compound; theory; unit cell volume (8 atoms) [Å³]
rock-salt titanium mononitride; DFT (r2SCAN); 76.31